DFT results

fibrous red P by r2SCAN+rVV10 → average Bader charge of P 0.00 e